At the anisotropic Eliashberg theory in r²SCAN level, Zr₂CN in R3̄m shows a Tc within anisotropic Migdal-Eliashberg theory at the r2SCAN level of 2.7 K.
At the anisotropic Eliashberg theory in r²SCAN level, Bi₃Th in Pm3̄m shows a Tc within anisotropic Migdal-Eliashberg theory at the r2SCAN level of 3.0 K.